Simulation summary

r²SCAN run on MnPtCu14 (space group Amm2) finished: heat of formation = 0.0 eV per atom
r²SCAN run on BaNi₂SbAs (space group P4/nmm, #129) finished: heat of formation = -0.6 eV per atom
r2SCAN+rVV10 run on CdZnInSbTe₂ (space group Cc, #9) finished: heat of formation = -0.4 eV per atom
r2SCAN+D4 run on Mg₂CdO₃ (space group C2/c, #15) (remark: doubtful: it includes the strain energy of another functional's geometry) finished: heat of formation = -2.4 eV per atom
r2SCAN+rVV10 run on LaInN (space group P4/nmm, #129) finished: heat of formation = -0.8 eV per atom
r²SCAN run on monoclinic Y₂MoO₆ finished: heat of formation = -3.2 eV per atom
r2SCAN+U run on Ba₂FeTeO₆ (space group C2/m, #12) finished: heat of formation = -2.3 eV per atom
r²SCAN run on NaIn3S5 (space group Pbam) finished: heat of formation = -0.9 eV per atom
SCAN run on B2 LuIr (space group Pm-3m) finished: heat of formation = -1.1 eV per atom; vs measured: formation enthalpy = -0.886 eV/atom (298 K, high temperature calorimetry)
r²SCAN run on Na₂Ba₃(CN₂)₄ (space group P2₁/c, #14) finished: heat of formation = -0.9 eV per atom
r2SCAN+rVV10 run on SrMgCl₄ (space group I4₁/a, #88) finished: heat of formation = -2.5 eV per atom
PET-MAD-S 1.6 (machine-learned potential) run on AgSn₂Bi₃ (space group Cc, #9) finished: heat of formation = 0.1 eV per atom
r²SCAN run on InAsO₄ (space group Pnma, #62) finished: heat of formation = -1.6 eV per atom; vs measured: InAsO4 (phase not stated): formation enthalpy = -233.8 kcal/mol, or -1.69 eV/atom (298 K)
r²SCAN run on In₂GaAlAs₄ (space group Amm2, #38) finished: heat of formation = -0.4 eV per atom
r²SCAN run on Cs3Au3Bi2 (space group Cmcm) finished: heat of formation = -0.5 eV per atom
r²SCAN run on NbWV₂S₅Te₃ (space group Pm, #6) (remark: doubtful: it includes the strain energy of another functional's geometry) finished: heat of formation = -0.8 eV per atom
revTPSS run on MgCdZn2S3Se (space group Cm) (remark: doubtful: it includes the strain energy of another functional's geometry) finished: heat of formation = -0.8 eV per atom
AM05 run on BaOsSbO6 (space group P312) (remark: doubtful: it includes the strain energy of another functional's geometry) finished: heat of formation = -1.6 eV per atom
MS2 run on Pb₂BiTaO₆ (space group P4/mmm, #123) (remark: doubtful: it includes the strain energy of another functional's geometry) finished: heat of formation = -1.6 eV per atom
GGA-PBEsol run on KNa2VO4 (space group I-42m) finished: heat of formation = -2.2 eV per atom
r²SCAN run on Na₄PuMo₄O₁₆ (space group I4₁/a, #88) finished: heat of formation = -2.4 eV per atom
GGA-PBEsol run on TaSn₂S₂Se₄ (space group Cm, #8) (remark: doubtful: it includes the strain energy of another functional's geometry) finished: heat of formation = -0.5 eV per atom
r²SCAN run on Li₃Ti₃V₅Co₈Si₈ (space group Pmm2, #25) finished: heat of formation = -0.6 eV per atom
r2SCAN+SOC run on CaMgAgAuGa (space group C2221) finished: heat of formation = -0.5 eV per atom